DFT results

CoRh2Zn (No. 65), on the lattice of IrRh2Zn | HSE06 (remark: doubtful) | lowest q = 0 optical phonon frequency ν_opt (minus sign if imaginary): 95.90 cm⁻¹
Ba8P4OF2 (No. 139) | HSE06 | calculated min. direct gap: 1.27 eV | bandgap calculated with spin–orbit coupling (SOC): 1.25 eV
CsAuHgSe2 (No. 67) | MGGAC | calculated Eg^dir: 2.278 eV
Ba2CaIn3Sn4 (No. 115) | r²SCAN | intensity reflection coefficient at 450 nm: 53 % | intensity reflection coefficient at 550 nm: 54 % | intensity reflection coefficient at 633 nm: 56 % | intensity reflection coefficient at 650 nm: 56 %
MgHf3C4 (No. 221) | HISS | lowest q = 0 optical phonon frequency ν_opt (minus sign if imaginary): 125.7 cm⁻¹
Ba2Cu2ZrS5 (No. 12) | r2SCAN with spin–orbit coupling (remark: The undoped crystal's own electrons and holes change the coefficient by 10 μV/K or more up to 10¹⁹ per cm³ at 600 K and up to 10²⁰ at 900 K, and the second set's often at heavier doping and lower temperature too. Those values, of which some even have their sign reversed, hang on the gap, and on giving electrons and holes the same relaxation time. r2SCAN usually makes a gap too narrow. HSE06 gives these bands a gap of 0.95 eV) | thermopower S (undoped, best-conducting direction, 300 K): -135 μV K⁻¹ | thermopower S (undoped, best-conducting direction, 600 K): -172 μV K⁻¹ | thermopower S (undoped, best-conducting direction, 900 K): -165 μV K⁻¹ | Seebeck coefficient S of the undoped material at 300 K along the axis of second-highest conductivity: -180 μV K⁻¹ | Seebeck coefficient S of the undoped material at 600 K along the axis of second-highest conductivity: 40 μV K⁻¹ | Seebeck coefficient S of the undoped material at 900 K along the axis of second-highest conductivity: 140 μV K⁻¹
PdPt2Cu5 (I4/mmm) | r²SCAN | intensity reflection coefficient at 450 nm: 56 % | intensity reflection coefficient at 550 nm: 64 % | intensity reflection coefficient at 633 nm: 67 % | intensity reflection coefficient at 650 nm: 67 %
VGa12 (No. 204) | r²SCAN | net spin moment: 0.12 μB per atom
Sn3TeSe5 (No. 146) | LDA | lowest q = 0 optical phonon frequency ν_opt (minus sign if imaginary): 55.66 cm⁻¹
1L-α-In2Se3 (tetrahedral In down) in contact with Ir(110) | r2SCAN+rVV10 (remark: the sheet didn't stay whole) | unrelaxed interfacial cleavage energy: 2.498 J m-2 | monolayer–substrate separation: 2.03 angstrom | WF of the contact: 4.947 eV
GeSiO4 (No. 152), H_i | r2SCAN with HSE06 band edges | (+/−) defect level above the top of the valence band: 4.63 eV | (+/−) defect level below the bottom of the conduction band: 1.88 eV
CaNi2Ge2 (I4/mmm) | r²SCAN | superconducting Tc (mu* = 0.10): 0.80 K | superconducting Tc (mu* = 0.16): 0.14 K
(100) LaNiCuAl2 surface (No. 129), 8.4 Å film | optB86b-vdW | N(E) within ~0.2 eV of EF: 0.723 states/eV per atom
Cs2PdCl6 (Fm-3m) | r2SCAN+rVV10 | electric field gradient (EFG) Vzz at cesium nuclei: 0.00 ×10²¹ V/m² | electric field gradient (EFG) Vzz at palladium nuclei: 0.00 ×10²¹ V/m² | electric field gradient (EFG) Vzz at chlorine nuclei: 27.3 ×10²¹ V/m² | asymmetry parameter of the electric field gradient at Cl: 0.00 | Cl quadrupolar coupling constant CQ (absolute value): 54.0 MHz | highest nuclear quadrupole resonance frequency of chlorine: 27.0 MHz
LaPd2Al (No. 62) | r²SCAN | formation energy from the elements: -0.91 eV/atom
CaAg2HfF8 (Pmmm) | r²SCAN | average partial charge on silver by Bader partitioning: 0.81 e | average partial charge on calcium by Bader partitioning: 1.70 e | average partial charge on hafnium by Bader partitioning: 2.94 e | average partial charge on fluorine by Bader partitioning: -0.78 e